First-principles data

At the r2SCAN meta-GGA level, Cu1 La4 Pd1 (P4/mcc) shows a Drude plasma energy ħΩ_p of 2.48 eV, a Fermi-surface rms average of vF of 2.81 ×10⁵ m/s, a ρλ of 24.1 ×10⁻¹⁶ Ω m², a lowest plasma frequency ωp of 2.19 eV, a maximum plasma frequency of 2.97 eV and a ρλ product along the best axis of 17.6 ×10⁻¹⁶ Ω m².
According to r2SCAN meta-GGA, Ca2Ni2RhGe2 (Pmma) has a Drude plasma energy ħΩ_p of 2.39 eV, a Fermi-surface rms average of vF of 2.89 ×10⁵ m/s, a ρλ of 26.1 ×10⁻¹⁶ Ω m², a lowest plasma frequency ωp of 1.32 eV, a maximum plasma frequency of 3.27 eV and a ρλ product along the best axis of 14.9 ×10⁻¹⁶ Ω m².
At the r2SCAN meta-GGA level, Cu2 Mg3 Rh1 (P4/mmm) shows a Drude plasma energy ħΩ_p of 6.46 eV, a Fermi-surface rms average of vF of 8.82 ×10⁵ m/s, a ρλ of 10.8 ×10⁻¹⁶ Ω m², a lowest plasma frequency ωp of 6.21 eV, a maximum plasma frequency of 6.93 eV and a ρλ product along the best axis of 9.88 ×10⁻¹⁶ Ω m².
At the r2SCAN+rVV10 level, Se8 Sr1 Zr4 (R3̄m) shows a Drude plasma energy ħΩ_p of 2.84 eV, a Fermi-surface rms average of vF of 4.90 ×10⁵ m/s, a ρλ of 30.9 ×10⁻¹⁶ Ω m², a lowest plasma frequency ωp of 0.94 eV, a maximum plasma frequency of 3.41 eV and a ρλ product along the best axis of 21.5 ×10⁻¹⁶ Ω m².
At the r2SCAN meta-GGA level, Au1 Cu1 Si2 (P2/m) shows a Drude plasma energy ħΩ_p of 4.59 eV, a Fermi-surface rms average of vF of 10.2 ×10⁵ m/s, a ρλ of 24.7 ×10⁻¹⁶ Ω m², a lowest plasma frequency ωp of 3.72 eV, a maximum plasma frequency of 5.34 eV and a ρλ product along the best axis of 20.2 ×10⁻¹⁶ Ω m².
At the r2SCAN meta-GGA level, Al7 V8 (P4₂/mnm) shows a Drude plasma energy ħΩ_p of 1.48 eV, a Fermi-surface rms average of vF of 1.29 ×10⁵ m/s, a ρλ of 34.1 ×10⁻¹⁶ Ω m², a lowest plasma frequency ωp of 1.21 eV, a maximum plasma frequency of 1.90 eV and a ρλ product along the best axis of 24.1 ×10⁻¹⁶ Ω m².
According to r2SCAN+U, Ce5 Hf2 O12 (C2/m) has a Drude plasma energy ħΩ_p of 0.24 eV, a Fermi-surface rms average of vF of 0.17 ×10⁵ m/s, a ρλ of 173 ×10⁻¹⁶ Ω m², a lowest plasma frequency ωp of 0.16 eV, a maximum plasma frequency of 0.30 eV and a ρλ product along the best axis of 108 ×10⁻¹⁶ Ω m².
At the r2SCAN meta-GGA level, Mo1 Ni1 Pt6 (P4/mmm) shows a Drude plasma energy ħΩ_p of 3.05 eV, a Fermi-surface rms average of vF of 2.38 ×10⁵ m/s, a ρλ of 15.3 ×10⁻¹⁶ Ω m², a lowest plasma frequency ωp of 2.37 eV, a maximum plasma frequency of 3.34 eV and a ρλ product along the best axis of 12.9 ×10⁻¹⁶ Ω m².
At the r2SCAN meta-GGA level, SrMgRh (Pnma) shows a Drude plasma energy ħΩ_p of 3.04 eV, a Fermi-surface rms average of vF of 4.38 ×10⁵ m/s, a ρλ of 25.4 ×10⁻¹⁶ Ω m², a lowest plasma frequency ωp of 2.84 eV, a maximum plasma frequency of 3.31 eV and a ρλ product along the best axis of 20.8 ×10⁻¹⁶ Ω m².
According to r2SCAN meta-GGA, Sc5 Sn3 (I4/mcm) has a Drude plasma energy ħΩ_p of 1.97 eV, a Fermi-surface rms average of vF of 2.60 ×10⁵ m/s, a ρλ of 40.9 ×10⁻¹⁶ Ω m², a lowest plasma frequency ωp of 1.06 eV, a maximum plasma frequency of 3.07 eV and a ρλ product along the best axis of 19.8 ×10⁻¹⁶ Ω m².
According to r2SCAN meta-GGA, La2In5Sn (Pbam) has a Drude plasma energy ħΩ_p of 4.80 eV, a Fermi-surface rms average of vF of 7.37 ×10⁵ m/s, a ρλ of 17.2 ×10⁻¹⁶ Ω m², a lowest plasma frequency ωp of 4.65 eV, a maximum plasma frequency of 4.96 eV and a ρλ product along the best axis of 16.7 ×10⁻¹⁶ Ω m².
At the r2SCAN meta-GGA level, Ge1 Pd2 Sr2 (Fdd2) shows a Drude plasma energy ħΩ_p of 0.93 eV, a Fermi-surface rms average of vF of 3.16 ×10⁵ m/s, a ρλ of 202 ×10⁻¹⁶ Ω m², a lowest plasma frequency ωp of 0.67 eV, a maximum plasma frequency of 1.28 eV and a ρλ product along the best axis of 130 ×10⁻¹⁶ Ω m².
According to r2SCAN+U, Cu2 F8 Sb1 (C2/m) has a Drude plasma energy ħΩ_p of 1.34 eV, a Fermi-surface rms average of vF of 2.41 ×10⁵ m/s, a ρλ of 66.2 ×10⁻¹⁶ Ω m², a lowest plasma frequency ωp of 0.07 eV, a maximum plasma frequency of 2.31 eV and a ρλ product along the best axis of 22.2 ×10⁻¹⁶ Ω m².
According to r2SCAN meta-GGA, C1 In1 Mn1 Mo1 (P3̄m1) has a Drude plasma energy ħΩ_p of 3.67 eV, a Fermi-surface rms average of vF of 4.85 ×10⁵ m/s, a ρλ of 18.5 ×10⁻¹⁶ Ω m², a lowest plasma frequency ωp of 1.72 eV, a maximum plasma frequency of 4.33 eV and a ρλ product along the best axis of 13.3 ×10⁻¹⁶ Ω m².
At the r2SCAN meta-GGA level, La4IrSi3 (Pmm2) shows a Drude plasma energy ħΩ_p of 2.43 eV, a Fermi-surface rms average of vF of 2.95 ×10⁵ m/s, a ρλ of 26.7 ×10⁻¹⁶ Ω m², a lowest plasma frequency ωp of 1.19 eV, a maximum plasma frequency of 3.33 eV and a ρλ product along the best axis of 15.5 ×10⁻¹⁶ Ω m².
At the r2SCAN meta-GGA level, Al3 C3 Nb4 Zr2 (C2/c) shows a Drude plasma energy ħΩ_p of 2.56 eV, a Fermi-surface rms average of vF of 3.16 ×10⁵ m/s, a ρλ of 26.1 ×10⁻¹⁶ Ω m², a lowest plasma frequency ωp of 1.87 eV, a maximum plasma frequency of 2.99 eV and a ρλ product along the best axis of 20.6 ×10⁻¹⁶ Ω m².
At the r2SCAN meta-GGA level, Co1 Ni1 Sc2 (Fm3̄m) shows a Drude plasma energy ħΩ_p of 4.75 eV, a Fermi-surface rms average of vF of 6.26 ×10⁵ m/s, a ρλ of 14.0 ×10⁻¹⁶ Ω m² and a transport spin polarisation of 87 %.
At the r2SCAN meta-GGA level, Y5CuS4 (C2/m) shows a Drude plasma energy ħΩ_p of 2.50 eV, a Fermi-surface rms average of vF of 3.44 ×10⁵ m/s, a ρλ of 29.0 ×10⁻¹⁶ Ω m², a lowest plasma frequency ωp of 2.16 eV, a maximum plasma frequency of 2.81 eV and a ρλ product along the best axis of 24.1 ×10⁻¹⁶ Ω m².
At the r2SCAN meta-GGA level, La3 Rh2 Si4 Zn2 (Immm) shows a Drude plasma energy ħΩ_p of 3.43 eV, a Fermi-surface rms average of vF of 4.15 ×10⁵ m/s, a ρλ of 19.0 ×10⁻¹⁶ Ω m², a lowest plasma frequency ωp of 2.95 eV, a maximum plasma frequency of 4.16 eV and a ρλ product along the best axis of 14.4 ×10⁻¹⁶ Ω m².
According to r2SCAN meta-GGA, Ga1 Ni4 Sc1 (Cmmm) has a Drude plasma energy ħΩ_p of 3.94 eV, a Fermi-surface rms average of vF of 3.80 ×10⁵ m/s, a ρλ of 13.0 ×10⁻¹⁶ Ω m², a lowest plasma frequency ωp of 3.81 eV, a maximum plasma frequency of 4.11 eV and a ρλ product along the best axis of 11.8 ×10⁻¹⁶ Ω m².
According to r2SCAN meta-GGA, Al2 La3 Mg1 O9 (P3̄m1) has a Drude plasma energy ħΩ_p of 1.59 eV, a Fermi-surface rms average of vF of 1.61 ×10⁵ m/s, a ρλ of 33.5 ×10⁻¹⁶ Ω m², a lowest plasma frequency ωp of 1.24 eV, a maximum plasma frequency of 1.74 eV and a ρλ product along the best axis of 28.7 ×10⁻¹⁶ Ω m².
According to r2SCAN meta-GGA, C1 Mg1 Nb2 (P6₃/mmc) has a Drude plasma energy ħΩ_p of 2.40 eV, a Fermi-surface rms average of vF of 3.28 ×10⁵ m/s, a ρλ of 32.1 ×10⁻¹⁶ Ω m², a lowest plasma frequency ωp of 2.23 eV, a maximum plasma frequency of 2.71 eV and a ρλ product along the best axis of 27.1 ×10⁻¹⁶ Ω m².
According to r2SCAN meta-GGA, Rh3 Sc2 Zn1 (P3̄m1) has a Drude plasma energy ħΩ_p of 4.63 eV, a Fermi-surface rms average of vF of 7.29 ×10⁵ m/s, a ρλ of 17.7 ×10⁻¹⁶ Ω m², a lowest plasma frequency ωp of 4.46 eV, a maximum plasma frequency of 4.72 eV and a ρλ product along the best axis of 17.2 ×10⁻¹⁶ Ω m².
According to r2SCAN meta-GGA, CaMg5Zn2 (Immm) has a Drude plasma energy ħΩ_p of 5.80 eV, a Fermi-surface rms average of vF of 8.69 ×10⁵ m/s, a ρλ of 13.3 ×10⁻¹⁶ Ω m², a lowest plasma frequency ωp of 5.00 eV, a maximum plasma frequency of 6.39 eV and a ρλ product along the best axis of 11.7 ×10⁻¹⁶ Ω m².